Calculated properties

zinc manganese oxide (ZnMnO3) (#148)
functional: HSE
birefringence at 248 nm from the HSE06 band structure: 0.243
HSE06 refractive index at 248 nm: 2.96